Simulation summary

Formula	Space group	Theory	Energy above hull [meV/atom]	Cohesive energy [eV/atom]	States at Fermi level [per eV per atom]	Unenhanced Sommerfeld coefficient [mJ/(mol K²)]	Density [g/cm³]	Formation energy with spin-orbit coupling [eV/atom]
CuPtO4	#14	r²SCAN	80	3.99	0.30	4.20	8.74	-0.514